Simulation summary

In₂MgAs₂ (P6₃/mmc) by DFT-r2SCAN → In 5s partial density of states at the Fermi level per eV per In atom 0.036, In 5p partial density of states at the Fermi level per eV per In atom 0.026, As 4s partial density of states at the Fermi level per eV per As atom 0.006, As 4p partial density of states at the Fermi level per eV per As atom 0.086
Ni₈N (Fm3̄m) by DFT-r2SCAN → Ni 3d partial density of states at the Fermi level per eV per Ni atom 1.21, N 2p partial density of states at the Fermi level per eV per N atom 0.37
Cu₂NiMn (I4/mmm) by DFT-r2SCAN → Mn 3d partial density of states at the Fermi level per eV per Mn atom 0.24, Ni 3d partial density of states at the Fermi level per eV per Ni atom 0.42, Cu 3d partial density of states at the Fermi level per eV per Cu atom 0.11
LaY3Rh4 (R-3m) by DFT-r2SCAN → La 5d partial density of states at the Fermi level per eV per La atom 0.40, La 4f partial density of states at the Fermi level per eV per La atom 0.042, Y 4d partial density of states at the Fermi level per eV per Y atom 0.39, Rh 4d partial density of states at the Fermi level per eV per Rh atom 0.63
Ga₂Ru₃Pa (P3̄m1) by DFT-r2SCAN → Pa 6d partial density of states at the Fermi level per eV per Pa atom 0.18, Pa 5f partial density of states at the Fermi level per eV per Pa atom 0.22, Ru 4d partial density of states at the Fermi level per eV per Ru atom 0.43, Ga 4s partial density of states at the Fermi level per eV per Ga atom 0.046, Ga 4p partial density of states at the Fermi level per eV per Ga atom 0.12
Sc3MgO (Pmmm) by DFT-r2SCAN → Sc 3d partial density of states at the Fermi level per eV per Sc atom 0.92, O 2p partial density of states at the Fermi level per eV per O atom 0.042
Ir₃Hf₂Si (R3̄m) by DFT-r2SCAN → Hf 5d partial density of states at the Fermi level per eV per Hf atom 0.53, Ir 5d partial density of states at the Fermi level per eV per Ir atom 0.31, Si 3p partial density of states at the Fermi level per eV per Si atom 0.24
AgCuSc (P4/mmm) by DFT-r2SCAN → Sc 3d partial density of states at the Fermi level per eV per Sc atom 0.55, Cu 3d partial density of states at the Fermi level per eV per Cu atom 0.036, Ag 4d partial density of states at the Fermi level per eV per Ag atom 0.024
PtFeO₄ (I4₁md) by r²SCAN+U → Fe 3d partial density of states at the Fermi level per eV per Fe atom 0.12, Pt 5d partial density of states at the Fermi level per eV per Pt atom 0.31, O 2p partial density of states at the Fermi level per eV per O atom 0.22
Cu5Au2Ga2 (P-1) by DFT-r2SCAN → Cu 3d partial density of states at the Fermi level per eV per Cu atom 0.079, Au 5d partial density of states at the Fermi level per eV per Au atom 0.078, Ga 4s partial density of states at the Fermi level per eV per Ga atom 0.072, Ga 4p partial density of states at the Fermi level per eV per Ga atom 0.40
Co10SnB3 (Fm-3m) by DFT-r2SCAN → Co 3d partial density of states at the Fermi level per eV per Co atom 1.21, Sn 5s partial density of states at the Fermi level per eV per Sn atom 0.050, Sn 5p partial density of states at the Fermi level per eV per Sn atom 0.19, B 2p partial density of states at the Fermi level per eV per B atom 0.15
Ni₂Y₇Se₂ (Imm2) by DFT-r2SCAN → Y 4d partial density of states at the Fermi level per eV per Y atom 0.77, Ni 3d partial density of states at the Fermi level per eV per Ni atom 0.29, Se 4p partial density of states at the Fermi level per eV per Se atom 0.049
InAu₁₄Ni (Amm2) by DFT-r2SCAN → Ni 3d partial density of states at the Fermi level per eV per Ni atom 0.97, Au 5d partial density of states at the Fermi level per eV per Au atom 0.088, In 5s partial density of states at the Fermi level per eV per In atom 0.095, In 5p partial density of states at the Fermi level per eV per In atom 0.50
PtCoTiMg (F4̄3m) by DFT-r2SCAN → Ti 3d partial density of states at the Fermi level per eV per Ti atom 0.59, Co 3d partial density of states at the Fermi level per eV per Co atom 0.18, Pt 5d partial density of states at the Fermi level per eV per Pt atom 0.14
PdCa₂SrN (P4/mmm) by DFT-r2SCAN → Sr 4d partial density of states at the Fermi level per eV per Sr atom 0.48, Ca 3d partial density of states at the Fermi level per eV per Ca atom 0.31, Pd 4d partial density of states at the Fermi level per eV per Pd atom 0.058, N 2p partial density of states at the Fermi level per eV per N atom 0.14
BaAg2GaGe (P4/nmm) by DFT-r2SCAN → Ba 5d partial density of states at the Fermi level per eV per Ba atom 0.57, Ag 4d partial density of states at the Fermi level per eV per Ag atom 0.092, Ga 4s partial density of states at the Fermi level per eV per Ga atom 0.059, Ga 4p partial density of states at the Fermi level per eV per Ga atom 0.66, Ge 4s partial density of states at the Fermi level per eV per Ge atom 0.033, Ge 4p partial density of states at the Fermi level per eV per Ge atom 0.78
AgPt₄Ca₅ (P4/mmm) by DFT-r2SCAN → Ca 3d partial density of states at the Fermi level per eV per Ca atom 0.12, Pt 5d partial density of states at the Fermi level per eV per Pt atom 0.074, Ag 4d partial density of states at the Fermi level per eV per Ag atom 0.017
SrCe2PuAs4 (P2/m) by r²SCAN+rVV10 → As 4p partial density of states at the Fermi level per eV per As atom 0.010
ordered MnGa₀.₂₅Al₀.₇₅ (Pmmm) by DFT-r2SCAN → Mn 3d partial density of states at the Fermi level per eV per Mn atom 0.43, Ga 4s partial density of states at the Fermi level per eV per Ga atom 0.006, Ga 4p partial density of states at the Fermi level per eV per Ga atom 0.20, Al 3p partial density of states at the Fermi level per eV per Al atom 0.21
V₄SrS₇ (P2₁/c) by DFT-r2SCAN → Sr 4d partial density of states at the Fermi level per eV per Sr atom 0.032, V 3d partial density of states at the Fermi level per eV per V atom 0.56, S 3p partial density of states at the Fermi level per eV per S atom 0.11
HfSc₃C₂Se₂ (P3m1) by DFT-r2SCAN → Sc 3d partial density of states at the Fermi level per eV per Sc atom 0.51, Hf 5d partial density of states at the Fermi level per eV per Hf atom 0.52, C 2p partial density of states at the Fermi level per eV per C atom 0.053, Se 4p partial density of states at the Fermi level per eV per Se atom 0.051
Er2Au2Sn (P42/mnm) by DFT-r2SCAN → Er 5d partial density of states at the Fermi level per eV per Er atom 0.39, Au 5d partial density of states at the Fermi level per eV per Au atom 0.034, Sn 5s partial density of states at the Fermi level per eV per Sn atom 0.026, Sn 5p partial density of states at the Fermi level per eV per Sn atom 0.24
palladinite (PdO) by DFT-r2SCAN → Pd 4d partial density of states at the Fermi level per eV per Pd atom 0.27, O 2p partial density of states at the Fermi level per eV per O atom 0.069
TiMnRhIr (F-43m) by DFT-r2SCAN → Ti 3d partial density of states at the Fermi level per eV per Ti atom 0.34, Mn 3d partial density of states at the Fermi level per eV per Mn atom 0.089, Rh 4d partial density of states at the Fermi level per eV per Rh atom 0.12, Ir 5d partial density of states at the Fermi level per eV per Ir atom 0.099
Pt₄Mg₃Sc (Pmma) by DFT-r2SCAN → Sc 3d partial density of states at the Fermi level per eV per Sc atom 0.48, Pt 5d partial density of states at the Fermi level per eV per Pt atom 0.17
Au7Ga (Fm-3m) by DFT-r2SCAN → Au 5d partial density of states at the Fermi level per eV per Au atom 0.11, Ga 4s partial density of states at the Fermi level per eV per Ga atom 0.15, Ga 4p partial density of states at the Fermi level per eV per Ga atom 0.49
Rh₄FeGe₂ (R3̄m) by DFT-r2SCAN → Fe 3d partial density of states at the Fermi level per eV per Fe atom 0.43, Rh 4d partial density of states at the Fermi level per eV per Rh atom 0.31, Ge 4s partial density of states at the Fermi level per eV per Ge atom 0.022, Ge 4p partial density of states at the Fermi level per eV per Ge atom 0.11
Ga₃NbSc₂ (Cmmm) by DFT-r2SCAN → Sc 3d partial density of states at the Fermi level per eV per Sc atom 0.82, Nb 4d partial density of states at the Fermi level per eV per Nb atom 0.79, Ga 4s partial density of states at the Fermi level per eV per Ga atom 0.033, Ga 4p partial density of states at the Fermi level per eV per Ga atom 0.25
InLa₆Si₂ (Immm) by DFT-r2SCAN → La 5d partial density of states at the Fermi level per eV per La atom 0.92, La 4f partial density of states at the Fermi level per eV per La atom 0.074, In 5s partial density of states at the Fermi level per eV per In atom 0.022, In 5p partial density of states at the Fermi level per eV per In atom 0.24, Si 3p partial density of states at the Fermi level per eV per Si atom 0.15
MnBaC (P4/nmm) by r²SCAN+rVV10 → Ba 5d partial density of states at the Fermi level per eV per Ba atom 0.35, Mn 3d partial density of states at the Fermi level per eV per Mn atom 0.44, C 2p partial density of states at the Fermi level per eV per C atom 0.039
Y3Cu4Ge4 (Immm) by DFT-r2SCAN → Y 4d partial density of states at the Fermi level per eV per Y atom 0.32, Cu 3d partial density of states at the Fermi level per eV per Cu atom 0.082, Ge 4s partial density of states at the Fermi level per eV per Ge atom 0.011, Ge 4p partial density of states at the Fermi level per eV per Ge atom 0.17
MoW₄V₄ (I4/mmm) by DFT-r2SCAN → V 3d partial density of states at the Fermi level per eV per V atom 0.95, W 5d partial density of states at the Fermi level per eV per W atom 0.42, Mo 4d partial density of states at the Fermi level per eV per Mo atom 0.31